DFT results

| crystal | space group | system | method | remark | result |
|---|---|---|---|---|---|
| rhombohedral Ni<sub>4</sub>AuCuSn<sub>2</sub> | R-3m | -3.6% biaxial strain in the (10-10) plane, other dimensions held | PET-OMat-S (machine-learned potential) | - | energy relative to the unstrained cell 42.84 meV/atom; mean in-plane stress, positive in tension -15.05 GPa |
| monoclinic Ru<sub>2</sub>Co<sub>4</sub>NiPt | P2/m | -3% biaxial strain in the (010) plane | MACE-MPA-0 (machine-learned potential) | - | energy relative to the unstrained cell 31.13 meV/atom; mean in-plane stress, positive in tension -13.80 GPa |
| rhombohedral ScGaO<sub>3</sub> | R32 | -1% biaxial strain in the (0001) plane | CHGNet 0.3.0 (machine-learned potential) | - | energy relative to the unstrained cell 2.327 meV/atom; mean in-plane stress, positive in tension -3.332 GPa |
| NaLiNb2O6 | R3 | +3% biaxial strain in the (11-20) plane | GGA-PBEsol | - | energy relative to the unstrained cell 7.399 meV/atom; mean in-plane stress, positive in tension 3.165 GPa |
| rhombohedral Li<sub>2</sub>NbBiO<sub>6</sub> | R-3 | +2.25% biaxial strain in the (0001) plane | SevenNet-0 (machine-learned potential) | - | energy relative to the unstrained cell 6.405 meV/atom; mean in-plane stress, positive in tension 3.817 GPa |
| 51R-carborundum | - | -1% biaxial strain in the (0001) plane | SevenNet-0 (machine-learned potential) | - | energy relative to the unstrained cell 3.261 meV/atom; mean in-plane stress, positive in tension -5.070 GPa |
| magnesium monoxide | - | +2% biaxial strain in the (110) plane, other dimensions held | GGA-PBEsol | - | energy relative to the unstrained cell 8.667 meV/atom; mean in-plane stress, positive in tension 7.524 GPa |
| B3 beryllium telluride | - | -0.8% biaxial strain in the (001) plane | LAK | - | energy relative to the unstrained cell 1.057 meV/atom; mean in-plane stress, positive in tension -0.914 GPa |
| monoclinic AgCuAl<sub>2</sub> | P2/m | +2.4% biaxial strain in the (001) plane, other dimensions held | EAM (force field) | doubtful: it relaxed to a cell whose proportions differ from the given one's by over 8% | energy relative to the unstrained cell 14.54 meV/atom; mean in-plane stress, positive in tension 5.769 GPa |
| tetragonal ordered Ga<sub>0.5</sub>Al<sub>0.5</sub>N | P4/mmm | -0.75% uniaxial strain along [110] | PET-OMat-S (machine-learned potential) | - | energy relative to the unstrained cell 0.397 meV/atom; uniaxial stress, positive in tension -1.892 GPa |
| AlBP2 | P3m1 | -3% uniaxial strain along [1-100] | GGA-PBE | - | energy relative to the unstrained cell 8.489 meV/atom; uniaxial stress, positive in tension -5.642 GPa |
| zinc-blende Si<sub>0.5</sub>Ge<sub>0.5</sub> | F-43m | -1.6% biaxial strain in the (001) plane | GGA-PBE | - | energy relative to the unstrained cell 5.269 meV/atom; mean in-plane stress, positive in tension -2.427 GPa |
| trigonal ordered ZnS<sub>0.5</sub>Te<sub>0.5</sub> | P3m1 | +3% biaxial strain in the (0001) plane, other dimensions held | GGA-PBE | - | energy relative to the unstrained cell 14.58 meV/atom; mean in-plane stress, positive in tension 3.245 GPa |
| tetragonal ordered In<sub>0.5</sub>Ga<sub>0.5</sub>N | P-4m2 | +1% biaxial strain in the (110) plane | GGA-PBE | - | energy relative to the unstrained cell 1.393 meV/atom; mean in-plane stress, positive in tension 1.752 GPa |
| trigonal ordered Ge<sub>0.75</sub>Si<sub>0.25</sub> | P3m1 | -4.5% biaxial strain in the (0001) plane | PET-OMat-S+D3(BJ) (machine-learned potential) | - | energy relative to the unstrained cell 53.03 meV/atom; mean in-plane stress, positive in tension -9.120 GPa |
| tetragonal BaPbSn<sub>2</sub>O<sub>6</sub> | P4/mmm | +0.5% uniaxial strain along [001] | GGA-PBE | - | energy relative to the unstrained cell 0.207 meV/atom; uniaxial stress, positive in tension 1.059 GPa |
| antifluorite dilithium sulfide | - | +1.5% shear strain between [110] and [001] | revPBE | - | energy relative to the unstrained cell 0.316 meV/atom; shear stress 0.424 GPa |
| tetragonal PbSnSeTe | P4/mmm | +1.2% shear strain between [110] and [001] | DFT-LDA | - | energy relative to the unstrained cell 0.241 meV/atom; shear stress 0.222 GPa |
| tetragonal ordered Sc<sub>0.5</sub>In<sub>0.5</sub>N | P-4m2 | -2% biaxial strain in the (001) plane | DFT-LDA | - | energy relative to the unstrained cell 5.301 meV/atom; mean in-plane stress, positive in tension -3.002 GPa |
| lithium fluoride | - | +1% uniaxial strain along [001] | PET-OMAD-S (machine-learned potential) | - | energy relative to the unstrained cell 0.262 meV/atom; uniaxial stress, positive in tension 1.044 GPa |
| anatase TiO2 | I41/amd | +1.5% biaxial strain in the (110) plane | PET-MAD-S 1.6 (machine-learned potential) | - | energy relative to the unstrained cell 3.242 meV/atom; mean in-plane stress, positive in tension 3.095 GPa |
| tetragonal platinous sulfide | P4<sub>2</sub>/mmc | -1.5% uniaxial strain along [001] | GGA-PBE | - | energy relative to the unstrained cell 2.438 meV/atom; uniaxial stress, positive in tension -2.727 GPa |
| rock-salt barium monosulfide | Fm-3m | +1.5% biaxial strain in the (111) plane | GGA-PBE | - | energy relative to the unstrained cell 3.054 meV/atom; mean in-plane stress, positive in tension 1.019 GPa |
| zinc-blende aluminum monophosphide | F-43m | +2% biaxial strain in the (001) plane | r2SCAN meta-GGA | - | energy relative to the unstrained cell 6.857 meV/atom; mean in-plane stress, positive in tension 2.631 GPa |
| β-cristobalite SiO2 | I-42d | +1% biaxial strain in the (001) plane | non-SCC DFTB (tight binding) | - | energy relative to the unstrained cell 0.346 meV/atom; mean in-plane stress, positive in tension 0.396 GPa |
| GeC | R-3m | +2.4% biaxial strain in the (0001) plane | GFN1-xTB (tight binding) | - | energy relative to the unstrained cell 14.69 meV/atom; mean in-plane stress, positive in tension 7.214 GPa |
| trigonal SrNbSbS<sub>6</sub> | P312 | -1.5% uniaxial strain along [0001] | MACE-MPA-0 (machine-learned potential) | - | energy relative to the unstrained cell 0.546 meV/atom; uniaxial stress, positive in tension -0.453 GPa |
| gallium monoarsenide | - | +2.4% uniaxial strain along [110], other dimensions held | GFN1-xTB (tight binding) | - | energy relative to the unstrained cell 4.153 meV/atom; uniaxial stress, positive in tension 2.228 GPa |
| tetragonal manganese(IV) oxide | P4<sub>2</sub>nm | +2% biaxial strain in the (001) plane, other dimensions held | PET-OMat-S+D3(BJ) (machine-learned potential) | - | energy relative to the unstrained cell 9.548 meV/atom; mean in-plane stress, positive in tension 7.465 GPa |
| alpha′-Ag<sub>3</sub>In | - | -1% biaxial strain in the (001) plane | r2SCAN meta-GGA | doubtful: the k-mesh, or the interpolation on it, may be too coarse | energy relative to the unstrained cell -0.984 meV/atom; mean in-plane stress, positive in tension 0.182 GPa |
| CoPdSi4 | R-3m | -1% uniaxial strain along [0001] | r2SCAN meta-GGA | - | energy relative to the unstrained cell 0.503 meV/atom; uniaxial stress, positive in tension -1.149 GPa |
| zinc monoselenide | - | -2.4% uniaxial strain along [001] | GGA-PBE | - | energy relative to the unstrained cell 1.704 meV/atom; uniaxial stress, positive in tension -0.881 GPa |